## Ag2SnF6 in P42/mnm, hole transport
r2SCAN with spin–orbit coupling results
remark: The undoped crystal's own electrons and holes change the coefficient by 10 μV/K or more up to 10¹⁸ per cm³ at 900 K, and the second set's often at heavier doping and lower temperature too. Those values hang on the gap, and on giving electrons and holes the same relaxation time. r2SCAN usually makes a gap too narrow. HSE06 gives these bands a gap of 3.17 eV; The holes are so heavy that they may hop rather than move in bands, which the calculation assumes
Seebeck coefficient at 900 K and a carrier concentration of 1e+18 cm⁻³: 854 μV K⁻¹
Seebeck coefficient at 900 K and a carrier concentration of 1e+19 cm⁻³: 666 μV K⁻¹
Seebeck coefficient at 900 K and a carrier concentration of 1e+20 cm⁻³: 467 μV K⁻¹
Seebeck coefficient at 900 K and a carrier concentration of 1e+21 cm⁻³: 268 μV K⁻¹

## HgCdO2 in C2/m, hole transport
HSE06 with spin–orbit coupling results
Seebeck coefficient at 900 K and a carrier concentration of 1e+18 cm⁻³: 838 μV K⁻¹
Seebeck coefficient at 900 K and a carrier concentration of 1e+19 cm⁻³: 640 μV K⁻¹
Seebeck coefficient at 900 K and a carrier concentration of 1e+20 cm⁻³: 442 μV K⁻¹
Seebeck coefficient at 900 K and a carrier concentration of 1e+21 cm⁻³: 245 μV K⁻¹